DFT results

r2SCAN+rVV10 with HSE06 band edges predicts that fluorine substituting for tellurium (FTe) in Zn3CdTe4 in P-43m (growth conditions most conducive to defect formation) has a formation energy with Fermi level in mid gap of 1.83 eV. r2SCAN with HSE06 band edges predicts that nitrogen substituting for oxygen (NO) in Zn3O9S2 in P21/m (2e site at (0.13, 0.25, 0.01), most favorable growth conditions for the defect) has a formation energy with Fermi level in mid gap of 3.18 eV. r2SCAN+rVV10 with HSE06 band edges predicts that arsenic substituting for sulfur (AsS) in DyCsS4 in P4/nbm (growth conditions most conducive to defect formation) has a formation energy with Fermi level in mid gap of 2.22 eV. r2SCAN+rVV10 with HSE06 band edges gives Co on Cd's site in HgCdS2 in Pna21 (in the growth that favours it most) a formation energy with Fermi level in mid gap of 0.25 eV. r2SCAN with HSE06 band edges gives interstitial Li in SrSeO3 in P21/m (in the growth that favours it most) (remark: further charges may be stable) a formation energy with Fermi level in mid gap of 0.71 eV. r2SCAN with HSE06 band edges gives nitrogen substituting for oxygen (NO) in InGeO3 in P-31m (growth conditions most conducive to defect formation) (remark: further charges may be stable) a formation energy with Fermi level in mid gap of 2.72 eV. r2SCAN+rVV10 with HSE06 band edges gives a nickel interstitial defect (Ni(i)) in GaSb (growth conditions most conducive to defect formation) (remark: further charges may be stable) a formation energy with Fermi level in mid gap of 1.88 eV. r2SCAN with HSE06 band edges predicts that interstitial H in Ca3Ga2N4 in C2/c (in the growth that favours it most) has a formation energy with Fermi level in mid gap of 1.05 eV. r2SCAN with HSE06 band edges gives magnesium substituting for scandium (Mg(Sc)) in zircon VScO4 (growth conditions most conducive to defect formation) a formation energy with Fermi level in mid gap of 1.06 eV. r2SCAN with HSE06 band edges predicts that a fluorine interstitial defect (F(i)) in Si (growth conditions most conducive to defect formation) has a formation energy with Fermi level in mid gap of 2.20 eV. r2SCAN with HSE06 band edges gives a zinc monovacancy (VZn) in Zn2Si2SbAs3 in C2 (growth conditions most conducive to defect formation) a formation energy with Fermi level in mid gap of 1.32 eV. r2SCAN with HSE06 band edges predicts that Sc vacancy in Sc2Se3 in Fddd (site 16g at 0.12 0.12 0.38, in the growth that favours it most) (remark: further charges may be stable) has a formation energy with Fermi level in mid gap of 1.30 eV.